DFT results

crystal, symmetry, method, remark, E_f [eV atom⁻¹]
RbAg2H2F, "I4/mmm, No. 139", rSCAN, -, -0.48
In3SnO6, R-3, r²SCAN+rVV10, -, -1.82
ScPd5Al4, "P4/mmm, No. 123", HSE06, -, -1.05
TlCuHfS3, "Cmcm, No. 63", r²SCAN+rVV10, -, -1.17
BeCu4S4Te, "R3m, No. 160", PET-OMAD-S (machine-learned potential), -, -0.32
ScTh2O2S3, "I4/mmm, No. 139", r²SCAN+rVV10, -, -3.02
IrPt2B2, "C2/m, No. 12", optB86b-vdW, doubtful: it includes the strain energy of another functional's geometry, -0.15
Sc8MnAl2, "Immm, No. 71", r²SCAN, -, -0.15